Computed values

We ran r2SCAN with spin–orbit coupling on Co<sub>3</sub>Pt (Pmm2, no. 25) and found that its magnetic hardness parameter κ is 1.08, its theoretical limit of the magnetic energy product (BH)_max is 427 kJ/m³ and its spin contribution to the magnetization is 1.46 T. Experiment gives Co3Pt (phase not stated) a saturation magnetisation of 1.382 T (chemically ordered).